formula, symmetry, method, static ε_r
ZnHOF, No. 8, r2SCAN, 7
Sr2BiNiO6, No. 87, PBEsol+U, 25